MnOs6Al5 [Cmmm], keeping the MnFe6Al5 lattice by GGA-PBEsol -> average distance from each atom to its closest neighbor 2.442 Å, average distance from the Os site to its 14 nearest neighbors 2.611 Å